When orthorhombic Mg5Rh6Zn (Immm) is calculated with r2SCAN meta-GGA, the modulus of rigidity is 68.2 GPa, the Young modulus is 175 GPa, the Poisson's ratio ν is 0.29, the crystallographic density Dx is 7.69 g/cm³, the inverse volume compressibility is 136 GPa and the A^U is 0.31.
When Sc6FeAl2 (P-62m) is calculated with r2SCAN meta-GGA, the modulus of rigidity is 37 GPa and the Young modulus is 95 GPa.
We ran r2SCAN meta-GGA on tetragonal Ca2H2Te (I4/mmm) and found that its modulus of rigidity is 29 GPa and its Young modulus is 72 GPa.
We ran r2SCAN meta-GGA on LaTa3O9 (Pnma) and found that its modulus of rigidity is 104 GPa, its Young modulus is 263 GPa, its Poisson's ratio ν is 0.27, its crystallographic density Dx is 8.65 g/cm³, its inverse volume compressibility is 186 GPa and its A^U is 0.53.
We ran r2SCAN meta-GGA on tetragonal Y2Ir4AlGe3 (P-4m2) and found that its modulus of rigidity is 42.7 GPa, its Young modulus is 118 GPa, its Poisson's ratio ν is 0.39, its crystallographic density Dx is 11.2 g/cm³, its inverse volume compressibility is 172 GPa and its A^U is 0.58.
We ran r2SCAN meta-GGA on tetragonal Ca4AgGa (P4/mmm) and found that its modulus of rigidity is 17.3 GPa, its Young modulus is 43.0 GPa, its Poisson's ratio ν is 0.24, its crystallographic density Dx is 3.06 g/cm³, its inverse volume compressibility is 27.8 GPa and its A^U is 0.20.
When orthorhombic HfPt5 (Cmmm) is calculated with r2SCAN meta-GGA, the modulus of rigidity is 87.8 GPa, the Young modulus is 236 GPa, the Poisson's ratio ν is 0.34, the crystallographic density Dx is 20.1 g/cm³, the inverse volume compressibility is 248 GPa and the A^U is 0.40.
We ran r2SCAN+rVV10 on monoclinic BaLaI4 (C2/c) and found that its modulus of rigidity is 12.1 GPa, its Young modulus is 31.1 GPa, its Poisson's ratio ν is 0.29, its crystallographic density Dx is 5.31 g/cm³, its inverse volume compressibility is 24.4 GPa and its A^U is 1.5.
When rhombohedral ErCo12B6 (R-3m) is calculated with r2SCAN meta-GGA, the modulus of rigidity is 116 GPa, the Young modulus is 295 GPa, the Poisson's ratio ν is 0.27, the crystallographic density Dx is 8.46 g/cm³, the inverse volume compressibility is 218 GPa and the A^U is 0.29.
When trigonal HfTa3Cr8 (P3m1) is calculated with r2SCAN meta-GGA, the modulus of rigidity is 80.7 GPa, the Young modulus is 218 GPa, the Poisson's ratio ν is 0.35, the crystallographic density Dx is 11.3 g/cm³, the inverse volume compressibility is 244 GPa and the A^U is 0.26.
When monoclinic BaMgPt2O6 (C2/m) is calculated with r2SCAN meta-GGA, the modulus of rigidity is 44 GPa and the Young modulus is 113 GPa.
When monoclinic Ba2CaCu3F14 (C2/c) is calculated with r2SCAN meta-GGA, the modulus of rigidity is 31.7 GPa, the Young modulus is 82.7 GPa, the Poisson's ratio ν is 0.30, the crystallographic density Dx is 4.86 g/cm³, the inverse volume compressibility is 70.1 GPa and the A^U is 0.09.